DFT results

Compound; Space group; Case; Functional; MLIP lattice thermal conductivity in the a direction at 300 K from the phonon BTE [W/mK]; b-axis lattice thermal conductivity at 300 K (machine-learned interatomic potential, phonon BTE) [W/mK]; Lattice thermal conductivity along [001] at 300 K obtained by solving the BTE with MLIP force constants [W/mK]
LaLuSc2O6; Pmn21; temperature: 300; Boltzmann equation in PET-MAD, on a structure that the potential relaxed and DFT didn't; 3.72; 3.15; 4.83